Computed values

PtSiZr in No. 216 by DFT-r2SCAN -> modulus of rigidity (G) 70 GPa, Young's modulus of elasticity 183 GPa
Ge<sub>7</sub>Si in No. 115, -3% [110] uniaxial strain by DFT-PBEsol -> softest optical mode frequency at q = 0 (negative if unstable) 66.13 cm-1
Ba2Sr2In2N in I41/amd by DFT-r2SCAN -> Sr quadrupolar coupling magnitude 125 MHz, highest-frequency Sr NQR line 20.8 MHz, EFG tensor eigenvalue V<sub>zz</sub> for In -7.46 ×10²¹ V/m², EFG asymmetry (In) 0.35, In quadrupolar coupling magnitude 139 MHz, highest-frequency In NQR line 23.0 MHz
Pd<sub>3</sub>Te<sub>2</sub> (110) in No. 63, 14.8 Å thick film by r²SCAN+SOC -> density of states within about 0.2 eV of the Fermi energy 0.558 states/eV per atom
AlCuSc<sub>2</sub> in No. 38 by DFT-r2SCAN -> unscreened free-electron (Drude) plasma energy 3.57 eV, lowest of the three principal unscreened plasma energies 2.69 eV, lowest plasmon energy ħω_pl 13.62 eV, quasi-static Q<sub>LSPR</sub> (−ε<sub>1</sub>/ε<sub>2</sub>) at 633 nm 0.44, fraction of incident sunlight absorbed by an opaque specimen 41 %, daylight transmittance of a 10 nm film 40 %
BaGe<sub>2</sub>Ni<sub>2</sub> (001) in No. 139, top layer half a plane of Ba, then Ge by DFT-r2SCAN -> directionally averaged tensile surface stress 1.1 N/m
K2BiIrO6 in Fm-3m by DFT-r2SCAN -> B<sub>0</sub> 100 GPa
AuInZr in No. 216 by G0W0 from r²SCAN (with r²SCAN's spin-orbit coupling added) -> theoretical direct QP gap (G₀W₀+SOC) 0.79 eV, theoretical energy difference between the lowest direct and fundamental quasiparticle gaps (G₀W₀ including spin–orbit coupling) 0.29 eV